Computed values

| Compound | Space group | Case | Method | Remark | E_bind (single Cl interstitial) [eV] |
|---|---|---|---|---|---|
| CaLu2O4 | Pnma, No. 62 | Cl interstitial (Cl_i) | r²SCAN | with one O atom pushed out of its site, with the framework broken | -2.41 |